DFT results

r2SCAN+U gives Fe4GaMoO8 [Cm] a total spin moment of 9.00 μB per formula unit.
r2SCAN predicts that Mg2OsRuO8 [P2] (remark: doubtful; another spin order may be lower) has a total spin moment of 1.86 μB per formula unit.